Simulation summary

According to PET-OMat-S (machine-learned potential), Nb4Mo3Ru (Pmmm) has a conventional cell volume (8 atoms) of 133.7 Å³ and a volume per atom of 16.72 Å³.